Crystal & Symmetry & Method & Remark & Bulk over shear modulus & Longitudinal sound speed [km/s] & Transverse sound speed [km/s] & Mean sound speed [km/s] & Debye temperature [K] & Minimum lattice thermal conductivity [W/(m K)] \\
\hline
tetragonal SmAuBi$_2$ & P4/nmm & r2SCAN+rVV10 & metallic, and in good metals electrons carry most of the heat & 3.07 & 2.93 & 1.39 & 1.57 & 157 & 0.36 \\
Y6IrTe5 & C2/m & r2SCAN+rVV10 & metallic, and in good metals electrons carry most of the heat & 1.66 & 3.91 & 2.26 & 2.51 & 243 & 0.49 \\